Simulation summary

triclinic Cr2SnF8 (P-1, triclinic) / r²SCAN / area-weighted mean surface energy from the Wulff construction 0.36 J/m^2 / proportion of the equilibrium particle surface occupied by the dominant facet type 60 % / ECS flatness 2.72 / elongation of the equilibrium crystal shape 1.07 / particle sphericity from the Wulff construction 0.74 / formation energy of a 5 nm nanoparticle -2.847 eV atom⁻¹
monoclinic TaSe4 (C2/c, monoclinic) / r2SCAN+rVV10 / area-weighted mean surface energy from the Wulff construction 0.28 J/m^2 / proportion of the equilibrium particle surface occupied by the dominant facet type 54 % / ECS flatness 1.38 / elongation of the equilibrium crystal shape 2.4 / formation energy of a 5 nm nanoparticle -0.505 eV atom⁻¹
tetragonal NaLi2Ti8Ga9 (P4/nmm, tetragonal) / r2SCAN+rVV10 / area-weighted mean surface energy from the Wulff construction 0.51 J/m^2 / proportion of the equilibrium particle surface occupied by the dominant facet type 77 % / ECS flatness 6.41 / elongation of the equilibrium crystal shape 1 / particle sphericity from the Wulff construction 0.54 / formation energy of a 5 nm nanoparticle -0.346 eV atom⁻¹
orthorhombic Hf3GaN (Cmcm, orthorhombic) / GGA-PBEsol / area-weighted mean surface energy from the Wulff construction 2.165 J/m^2 / proportion of the equilibrium particle surface occupied by the dominant facet type 37 % / ECS flatness 1.06 / elongation of the equilibrium crystal shape 1.04 / particle sphericity from the Wulff construction 0.94 / formation energy of a 5 nm nanoparticle -0.833 eV atom⁻¹
NaZn3GaSe5 (P212121) / r2SCAN+rVV10 / area-weighted mean surface energy from the Wulff construction 0.53 J/m^2 / proportion of the equilibrium particle surface occupied by the dominant facet type 29 % / ECS flatness 1.08 / elongation of the equilibrium crystal shape 1.03 / particle sphericity from the Wulff construction 0.94 / formation energy of a 5 nm nanoparticle -0.768 eV atom⁻¹